DFT results

At the DFT-r2SCAN level, K2F3 in Imma, no. 74 shows a hull distance of 21 meV per atom, a cohesive energy of the solid of 3.25 eV atom⁻¹ and a D_calc of 2.32 g cm⁻³.

At the DFT-r2SCAN level, LiPt3B in P-62m, no. 189 shows an unscreened Drude plasma energy of 5.22 eV, a lowest principal unscreened plasma frequency of 3.70 eV, a lowest bulk plasmon energy of 15.81 eV, a −ε′/ε″ (633 nm) of 0.19, an opaque-surface solar absorptance α_sol of 38 % and a daylight transmittance of a 10 nm film of 25 %.